Pd2CaSr3 [C2/m, #12]; r2SCAN+rVV10; average volume per atom 34.9 Å³ per atom
hexagonal ZrB2(10-11) deposited on cubic Y2O3(110); r2SCAN+rVV10 (remark: this method failed a lab check: work of separation); interfacial work of separation 1.54 J/m^2
SnIn4Se8 [R3m, #160], +1.5% uniaxial strain parallel to [1-100]; r²SCAN; average volume per atom 27.5 Å³ per atom
stillwellite-type calcium borophosphate; r²SCAN; volumetric mass density 3.16 g cm⁻³; E_compound − E_competing phases -7 meV/atom; cohesive energy E_c 6.10 eV atom⁻¹ [experimental value: density 3.106 g/cm³ (hexagonal)]
PdAu5 [P4/mmm, #123]; BLYP; calculated VBM–CBM gap 0.00 eV
Ta4FeNiO12 [Cmmm, #65]; r2SCAN+U; paramagnetic Curie–Weiss temperature -9.8 K
Mg3Ni6V2Ta [Cmmm, #65]; HISS+SOC; calculated VBM–CBM gap 0.00 eV
Ba5P2OS [Cmc21, #36]; r2SCAN+rVV10 shifted to the HSE06 gap; long-wavelength index of refraction 2.57; ion-clamped dielectric constant 6.61; refractive index at 589 nm 2.91; Δn (long-wavelength limit) 0.030; birefringence value (Δn) at λ = 589 nm 0.248; threshold energy for direct absorption of 1 per micrometer 1.30 eV
MgCuYSe3 [P21/m, #11], hole carriers; r2SCAN + spin-orbit coupling (remark: The undoped crystal's own electrons and holes change the coefficient by 10 μV/K or more up to 10¹⁸ per cm³ at 900 K, and the second set's often at heavier doping and lower temperature too. Those values hang on the gap, and on giving electrons and holes the same relaxation time. r2SCAN usually makes a gap too narrow); Seebeck coefficient (1e+18 cm⁻³ doping, 900 K) 463 uV/K; Seebeck coefficient (1e+19 cm⁻³ doping, 900 K) 473 uV/K; Seebeck coefficient (1e+20 cm⁻³ doping, 900 K) 278 uV/K; Seebeck coefficient (1e+21 cm⁻³ doping, 900 K) 90 uV/K
ZrInSi2 [P4/mmm]; GGA-PBEsol; formation energy -0.18 eV atom⁻¹
Sr3SbBr3 [Pmma, #51]; HSE; calculated VBM–CBM gap 1.99 eV
CrMgSe2 [P4/mmm, #123]; r²SCAN; phonon free energy F_ph(50 K) 29 meV/atom; phonon free energy F_ph(100 K) 25 meV/atom; phonon free energy F_ph(200 K) 5 meV/atom; phonon free energy F_ph(298 K) -25 meV/atom; phonon free energy F_ph(600 K) -162 meV/atom; phonon free energy F_ph(1000 K) -404 meV/atom
laurite (ruthenium disulphide), F replacing S (FS); r2SCAN with HSE06 band edges; zero-phonon line energy E_ZPL for capture of a hole by the defect with charge 0 1.20 eV; lattice reorganization energy λ (h⁺ capture, initial q = 0) 0.18 eV; avg. phonon energy (h⁺ capture at q = 0) 35 meV; lower bound on the Huang–Rhys factor S for hole capture in charge state 0 5.2; classical activation barrier to radiationless hole capture at a centre of charge 0 1.44 eV; luminescence peak if a centre of charge 0 captures a hole radiatively 1.02 eV
M-type terbium tantalate, Tb on the Ta site (TbTa); r2SCAN with HSE06 band edges (remark: further charges may be stable); emission bandwidth at room temperature for electron capture by a center of charge -1 0.63 eV
MnPbNaH6 [F-43m, #216]; MACE-MPA-0 (machine-learned potential); lowest optical phonon frequency at Γ (imaginary shown as negative) -100.3 cm⁻¹
Al3CuLa3 [C2/m, #12]; r²SCAN; absorption cross section per unit volume of a small sphere in water from 400 to 700 nm 15 μm²/μm³; absorption cross section per unit volume of a small sphere in water from 700 to 1350 nm 4.6 μm²/μm³
ReAcRb2N4 [Pmn21, #31]; r²SCAN; formation energy -0.70 eV atom⁻¹
anatase TiO2 [I41/amd], Al on Ti's site next to Mg on Ti's site; r²SCAN (remark: the host may rearrange around Al_Ti–Mg_Ti(+1); a lower state of Al_Ti–Mg_Ti(+1) may be missing; the host may rearrange around Al_Ti–Mg_Ti(0)); (1+/0) CTL above the VBM -0.39 eV
RuAl(110)/CaF2(110) stack; r2SCAN+rVV10 with HSE06 band edges; n-type Schottky barrier height 3.60 eV
Ag3Cu2 [Immm, #71]; SevenNet-l3i5 (machine-learned potential); bulk modulus B 109 GPa
EuSi7N10 [Pc]; r²SCAN; energy above the convex hull 27 meV/atom; cohesive energy E_c 5.89 eV atom⁻¹; volumetric mass density 3.82 g cm⁻³
Sn2SrTe3 [C2/m, #12]; DFT-LDA; calculated VBM–CBM gap 0.72 eV
Sn2ZnMgAs4 [I-4, #82], Ga replacing Sn (GaSn); a hydrogen-like model (on r2SCAN+rVV10's band mass) (remark: a hydrogen-like estimate); energy of the defect's acceptor level (E_VBM = 0) 0.02 eV; depth ΔE of the deepest defect level from the closer of E_c and E_v 0.02 eV
In3Zn5La2 [Ibam, #72]; r²SCAN; 450 nm reflectance 55 %; 550 nm reflectance 54 %; 633 nm reflectance 58 %; 650 nm reflectance 58 %